At the DFT (r2SCAN) level, IrNbRu2 (P4/mmm, No. 123) shows an ω_p of 7.22 eV, a root-mean-square Fermi velocity of 5.56 ×10⁵ m/s, a resistivity–mean free path product (ρλ) of 5.84 ×10⁻¹⁶ Ω m², a minimum unscreened plasma frequency of 7.16 eV, a largest principal plasma frequency of 7.32 eV and a figure of merit ρλ along the optimal transport axis of 5.70 ×10⁻¹⁶ Ω m².
According to DFT (r2SCAN), a chemically disordered alloy of CuIn0.375B0.625S2 (I-42d, No. 122) has a formation enthalpy of -0.5 eV/atom.
According to DFT (LDA), ThSi2-type Si2Y (I41/amd, No. 141) (-0.5% biaxial strain in the (110) plane) has a density of states within about 0.2 eV of the Fermi energy of 0.396 states/eV per atom, a strain energy of 0.613 meV per atom and a ⟨σ_∥⟩ (tension positive) of -1.014 GPa.
According to hybrid DFT (HSE06), KGaH3BP2O10 (C2/c) has a high-frequency dielectric constant of 2.54, a refractive index of 1.59, a birefringence magnitude of 0.042, a reflectance R (hν < E_g) of 0.052 and an α_e of 14.9 Å³ per formula unit.